{"formula": "Sn2MgSe4", "sg": "C2/m", "xc": "r2SCAN+rVV10", "incompressibility [GPa]": 44}
{"formula": "SnSi2Ge3", "sg": "P3m1", "case": "-1.5% (0001) biaxial strain", "xc": "PBEsol", "calculated electronic band gap [eV]": 0.00}
{"formula": "NiY2Ge6", "sg": "Amm2", "xc": "r2SCAN", "optical absorption per unit volume of a small spherical particle in water between 400 and 700 nm [μm²/μm³]": 13, "optical absorption per unit volume of a small spherical particle in water between 700 and 1350 nm [μm²/μm³]": 4.1}
{"formula": "Zn3Ni4Ta2", "sg": "P-3m1", "xc": "r2SCAN", "shear modulus G [GPa]": 43.6, "Young's modulus of elasticity [GPa]": 121, "lateral contraction ratio ν": 0.39, "density ρ [g/cm³]": 11.3, "K [GPa]": 191, "elastic anisotropy index Aᵁ": 10}
{"formula": "Nb4AlC3", "sg": "P63/mmc", "case": "at 600 K", "xc": "r2SCAN", "frequency ω at which the normalized cumulative κ_L reaches 50% [cm^-1]": 175, "frequency ω at which the normalized cumulative κ_L reaches 90% [cm^-1]": 232}
{"formula": "ordered In0.2Al0.8P0.2As0.8", "sg": "R3m", "case": "+3% (0001) biaxial strain", "xc": "r2SCAN", "lowest zone-center optical phonon frequency (negative if imaginary) [cm^-1]": 45.14, "mean phonon thermal conductivity κ_ph at a temperature of 300 K [W m⁻¹ K⁻¹]": 22.60, "κ_ph(300 K) perpendicular to the c axis [W m⁻¹ K⁻¹]": 29.29, "κ_l,avg (300 K, no isotope scattering) [W m⁻¹ K⁻¹]": 22.61}
{"formula": "ReLi5O6", "sg": "C2/m", "case": "N_{O} center, 4i site at (0.27, 0, 0.73)", "xc": "r2SCAN with HSE06 band edges", "unpaired-electron count n_unp at a net charge of +3": 2, "unpaired-electron count n_unp at a net charge of +2": 1, "unpaired-electron count n_unp at a net charge of +1": 0.00, "unpaired-electron count n_unp at a net charge of -1": 0.00}
{"formula": "Sc2Pd5Ge", "sg": "Pbam", "xc": "r2SCAN", "optical absorption per unit volume of a small spherical particle in water between 400 and 700 nm [μm²/μm³]": 12, "optical absorption per unit volume of a small spherical particle in water between 700 and 1350 nm [μm²/μm³]": 5.5}
{"formula": "W2ZrBa2N6", "sg": "R-3m", "xc": "r2SCAN", "energy above the convex hull [meV/atom]": 39, "cohesive energy E_c [eV per atom]": 6.02, "density ρ [g/cm³]": 6.87, "formation energy with SOC [eV per atom]": -1.062}
{"formula": "NaHF2(01-12) [R-3m] covered by Ti3B4(001) [Immm]", "xc": "r2SCAN+rVV10", "minimum distance across the interface d_min [Å]": 2.21, "interface dipole [eV]": 2.87}
{"formula": "ordered In2Te0.25Se0.25S0.5", "sg": "Pmm2", "case": "(1+1) SL", "xc": "optB88-vdW", "remark": "doubtful", "average DOS within approximately ±0.4 eV of the Fermi level [states/eV per atom]": 0.280}
{"formula": "Al2TaZr2", "sg": "P4/mbm", "xc": "r2SCAN", "PDOS(E_F) of zirconium 4d orbitals per eV per atom of Zr": 0.84, "PDOS(E_F) of tantalum 5d orbitals per eV per atom of Ta": 1.40, "PDOS(E_F) of aluminum 3p orbitals per eV per atom of Al": 0.15}
{"formula": "LaCuO2(01-12) [R-3m] covered by TiAl3(101) [I4/mmm]", "xc": "r2SCAN+rVV10", "remark": "this method failed a lab check: work of separation", "interfacial work of separation [J m-2]": 1.92}
{"formula": "Al8Pt3Y3", "sg": "C2/m", "xc": "r2SCAN", "real part of the dielectric function at 633 nm": -2.9, "ε_2 at 633 nm": 20}
{"formula": "stannite HgCu2GeS4", "sg": "I-42m", "case": "Li_{Hg} center", "xc": "r2SCAN with HSE06 band edges", "(-/0) acceptor level above the valence band [eV]": 0.04, "(-/0) acceptor level below the conduction band [eV]": 1.05}
{"formula": "Cu3SbF12", "sg": "Im-3m", "xc": "r2SCAN", "Cu 3d orbital occupancy per atom": 8.9, "copper 3d band centre (filled states only, Fermi level at zero) [eV]": -2.82, "Sb 5s orbital occupancy per atom": 0.6, "antimony 5s band centre (filled states only, Fermi level at zero) [eV]": -10.56, "Sb 5p orbital occupancy per atom": 0.8, "antimony 5p band centre (filled states only, Fermi level at zero) [eV]": -7.47}
{"formula": "ordered In0.25Al0.75P0.5As0.5", "sg": "Amm2", "case": "uniaxial [100] strain of +3.6%, laterally clamped", "xc": "PBE0", "calculated minimum direct band gap [eV]": 2.790}
{"formula": "ZrSi2O6", "sg": "C2/c", "case": "Zr vacancy", "xc": "r2SCAN with HSE06 band edges", "remark": "further charges may be stable", "(+/2+) double donor level below the conduction band [eV]": 6.08, "(0/+) donor level below the conduction band [eV]": 5.29, "(-/0) acceptor level above the valence band [eV]": 2.34, "(-/0) acceptor level below the conduction band [eV]": 4.45}
{"formula": "USr6O8", "sg": "Fm-3m", "xc": "r2SCAN+U", "K/μ": 1.67, "longitudinal speed of sound [km s⁻¹]": 5.31, "transverse sound velocity [km s⁻¹]": 3.07, "Debye-averaged speed of sound [km s⁻¹]": 3.40, "Debye characteristic temperature [K]": 386, "κ_ph,min [W m⁻¹ K⁻¹]": 0.92}
{"formula": "tetragonal YNbO4", "sg": "I41/a", "case": "interstitial Y, in the growth that favours it most", "xc": "r2SCAN with HSE06 band edges", "remark": "further charges may be stable", "formation energy at the VBM for charge state +3 [eV]": -5.56, "formation energy at the VBM for charge state +2 [eV]": -2.19}
{"formula": "TaAu2CuTe4", "sg": "P3_1", "xc": "r2SCAN's bands fitted to HSE06's (with spin-orbit coupling)", "E_g of the adopted band structure in HSE06 with spin-orbit interaction [eV]": 1.65}
{"formula": "Sc7NiI12", "sg": "R-3", "xc": "r2SCAN+rVV10", "electron band mass [mₑ]": 1.60}
{"formula": "cementite (Fe3C)", "sg": "Pnma", "xc": "r2SCAN", "net magnetization [μB per atom]": 1.75, "experiment": "saturation moment per atom 1.2 μB (cementite, 291 K, average per Fe atom at 18 C)"}
{"formula": "Pd4Ni5Zr3", "sg": "C2/m", "xc": "r2SCAN", "net magnetization [μB per atom]": 0.00}